crystal; space group; theory; remark; result
monoclinic Sn3GeO5; P21; r²SCAN; signs depend on the cell's orientation; "e34 component of the piezoelectric stress tensor -0.69 C/m2; e36 component of the piezoelectric stress tensor 0.17 C/m2"
tetragonal HfZrON2; I4mm; r²SCAN; signs depend on the cell's orientation; "e15 component of the piezoelectric stress tensor 0.01 C/m2; e31 component of the piezoelectric stress tensor 0.03 C/m2; e33 component of the piezoelectric stress tensor 0.06 C/m2"
monoclinic Mg3Se2S; Cc; r2SCAN+rVV10 and r2SCAN; signs depend on the cell's orientation; "e31 component of the piezoelectric stress tensor 0.16 C/m2; e32 component of the piezoelectric stress tensor 0.16 C/m2; e33 component of the piezoelectric stress tensor -0.32 C/m2; e35 component of the piezoelectric stress tensor 0.00 C/m2"
CuGaAl4Se8; P-42m; r²SCAN; signs depend on the cell's orientation; "e14 component of the piezoelectric stress tensor -0.08 C/m2; e36 component of the piezoelectric stress tensor -0.07 C/m2"
triclinic InV3O8; P1; r2SCAN+U and HSE06; signs depend on the cell's orientation; "e11 component of the piezoelectric stress tensor -1.32 C/m2; e12 component of the piezoelectric stress tensor -0.10 C/m2; e13 component of the piezoelectric stress tensor 0.21 C/m2; e14 component of the piezoelectric stress tensor 0.00 C/m2; e15 component of the piezoelectric stress tensor 0.24 C/m2; e16 component of the piezoelectric stress tensor 0.13 C/m2"
rhombohedral Ga3O3(PO4); R3m; r²SCAN; signs depend on the cell's orientation; "e15 component of the piezoelectric stress tensor 0.56 C/m2; e22 component of the piezoelectric stress tensor 0.67 C/m2; e31 component of the piezoelectric stress tensor 0.41 C/m2; e33 component of the piezoelectric stress tensor 0.32 C/m2"
NiFeV4O12; C2; r2SCAN+U and HSE06; signs depend on the cell's orientation; "e14 component of the piezoelectric stress tensor 0.02 C/m2; e16 component of the piezoelectric stress tensor 0.04 C/m2; e21 component of the piezoelectric stress tensor 0.03 C/m2; e22 component of the piezoelectric stress tensor 0.04 C/m2; e23 component of the piezoelectric stress tensor -0.01 C/m2; e25 component of the piezoelectric stress tensor 0.06 C/m2"
triclinic V2MoSiO6; P1; r2SCAN+U and HSE06; signs depend on the cell's orientation; "e21 component of the piezoelectric stress tensor -0.10 C/m2; e22 component of the piezoelectric stress tensor 0.31 C/m2; e23 component of the piezoelectric stress tensor -0.07 C/m2; e24 component of the piezoelectric stress tensor 0.54 C/m2; e25 component of the piezoelectric stress tensor 0.32 C/m2; e26 component of the piezoelectric stress tensor -0.03 C/m2"
MgZrIrAl; F-43m; r²SCAN; signs depend on the cell's orientation; e14 component of the piezoelectric stress tensor 1.28 C/m2
pharmacolite (CaHAsO4·2H2O); -; r2SCAN+rVV10 and r2SCAN; signs depend on the cell's orientation; "e11 component of the piezoelectric stress tensor 0.09 C/m2; e12 component of the piezoelectric stress tensor -0.02 C/m2; e13 component of the piezoelectric stress tensor 0.03 C/m2; e15 component of the piezoelectric stress tensor 0.06 C/m2; e24 component of the piezoelectric stress tensor -0.01 C/m2; e26 component of the piezoelectric stress tensor 0.00 C/m2"
tetragonal Ag2CuVTe4; P-42m; r2SCAN+rVV10 and r2SCAN; signs depend on the cell's orientation; "e14 component of the piezoelectric stress tensor 0.15 C/m2; e36 component of the piezoelectric stress tensor 0.17 C/m2"